First-principles data

- ZrO₂ (zirconium oxide) (P4₂/nmc, no. 137): PET-MAD-S 1.6 (machine-learned potential) volume of the conventional unit cell 67.85 Å³, number of formula units Z 2, volume per atom 11.31 Å³